crystal & symmetry & method & result \\
\hline
LiTl$_{2}$O$_{2}$F$_{3}$ & P-3m1 & r2SCAN & unit cell volume 146.5 Å³; number of formula units Z 1 \\
lead hafnium zirconium oxide Pb$_{3}$HfZr$_{2}$O$_{9}$ & P3m1 & SevenNet-l3i5 (machine-learned potential) & unit cell volume (15 atoms) 226.2 Å³ \\